C15 LuCo₂ by GGA-PBE => cell volume V (24 atoms) 354.7 Å³, volume per atom 14.78 Å³
LiUNbO₆ in P2₁/c by r2SCAN+U => cell volume V (Z = 4) 490.0 Å³, volume per atom 13.61 Å³
KGaSnSe4 in I222 by r2SCANh => cell volume V 445.1 Å³, number of formula units Z 2, volume per atom 31.79 Å³
CeReIn₅ in P4/mmm by r²SCAN => cell volume V 169.3 Å³, number of formula units Z 1
Te₂TiO₆ in P2₁/c by MACE-MPA-0 (machine-learned potential) => cell volume V (Z = 2) 303.2 Å³
Cd₂C in Fm-3m by HISS => cell volume V (12 atoms) 193.4 Å³
Ca₂SnGe₂ in P4/mbm by r²SCAN => cell volume V 245.1 Å³, number of atoms in the cell 10
YZr₂N₃ in I4/mmm by MS0 => cell volume V (12 atoms) 153.5 Å³, volume per atom 12.79 Å³
Ru₂Rh₄InGa₅ in I4/mmm by PET-OMat-S (machine-learned potential) => cell volume V 347.1 Å³, number of formula units Z 2
KGdI₄ in P2/m by HSE => cell volume V (Z = 1) 290.5 Å³, volume per atom 48.42 Å³
Y₂RuIn₃ in P6₃/mmc by r²SCAN => cell volume V (12 atoms) 269.5 Å³
Ti₄Mo₂CoNi in I4/mmm by r²SCAN => cell volume V (Z = 2) 231.1 Å³, volume per atom 14.44 Å³
Be3AlPSe3 in R3m by HSE => cell volume V (hexagonal axes) 433.7 Å³, number of formula units Z 3
Cs₂In₂(Te₄O₁₀)(TeO₃)₂ in P-1 by rVV10 => cell volume V 476.6 Å³, number of formula units Z 1, volume per atom 18.33 Å³
Zn₁₀Ni₃O₁₆ in P2/m by r2SCAN+U => cell volume V 581.7 Å³, number of formula units Z 2
Ta₁₁W in Cmmm by r²SCAN => cell volume V (Z = 2) 429.5 Å³, volume per atom 17.89 Å³
BaFeSbO₆ in P312 by GGA-PBEsol => cell volume V 130.3 Å³, number of formula units Z 1
SnGeSiN₄ in Cm by GGA-PBEsol => cell volume V 292.6 Å³, number of atoms in the cell 28
Sc₆Sn₂O in P-3m1 by MACE-MPA-0 (machine-learned potential) => cell volume V 180.5 Å³, number of formula units Z 1
SrWS₄ in I4₁/a by HSE => cell volume V (24 atoms) 638.9 Å³
Ba₂GdUO₆ in Fm-3m by r2SCAN+U => cell volume V 683.6 Å³, number of formula units Z 4
AgCu₂AlTe₄ in I-42m by r²SCAN => cell volume V (16 atoms) 442.7 Å³, volume per atom 27.67 Å³
C₂₂H₁₂S₂ in P2₁ by SevenNet-0+D3(BJ) (machine-learned potential) => cell volume V (72 atoms) 715.9 Å³
Mo₃Al₅ in P4/mmm by MACE-MPA-0 (machine-learned potential) => cell volume V (Z = 1) 120.8 Å³
zircon-type LuPO4 in I41/amd by HSE => cell volume V (24 atoms) 277.4 Å³, volume per atom 11.56 Å³
K₁₆Na₁₆PbO₃(TeO₃)₁₅ in P3 by r²SCAN => cell volume V (Z = 1) 1709 Å³
Sr2Ti2As2OF2 in I4/mmm by GGA-PBEsol => cell volume V 310.2 Å³, number of atoms in the cell 18
Cd₅SSe₄ in I-4 by r2SCAN+D3(BJ)-ATM => cell volume V 555.3 Å³, number of formula units Z 2
Ti2Ni in Fd-3m by DFT-LDA => cell volume V (96 atoms) 1337 Å³
ordered Ta₁.₅Nb₀.₅HfC₃ in P3m1 by HISS => cell volume V 136.2 Å³, number of atoms in the cell 12, volume per atom 11.35 Å³
TiCo₂Al₂ in I4mm by GGA-PBEsol => cell volume V (10 atoms) 124.4 Å³
WGe in P4/nmm by vdW-DF3-opt2 => cell volume V 61.11 Å³, number of formula units Z 2, volume per atom 15.28 Å³